1. B2NSb (C2/m): r²SCAN+rVV10 (remark: doubtful: the cells may differ in a second way, such as a distortion that only some of them made, so their differences needn't come from the stated change) volume of the conventional unit cell 206.4 Å³, number of atoms in the cell 16
2. Ti3VZnAlC2 (Cm): MACE-MPA-0 (machine-learned potential) cell volume V (Z = 4) 429.4 Å³
3. Y3CrC7 (Cmcm): PBE unit cell volume (44 atoms) 513.5 Å³, volume per atom 11.67 Å³
4. CoNiO2 (R-3m): PBE unit cell volume (hexagonal axes, Z = 3) 111.4 Å³, volume per atom 9.287 Å³
5. ordered AsSbS1.5Te1.5 (P2/m): r²SCAN+D3(BJ) unit cell volume (10 atoms) 259.6 Å³
6. InScO2 (R-3m): PBEsol unit cell volume (hexagonal axes) 182.0 Å³, number of formula units Z 3
7. MgCdZnS3 (Cm): LDA cell volume 257.1 Å³, number of atoms in the cell 12
8. Tl2Zn3Ga4S12 (I-4): r²SCAN+rVV10 volume of the conventional unit cell (Z = 2) 915.6 Å³, volume per atom 21.80 Å³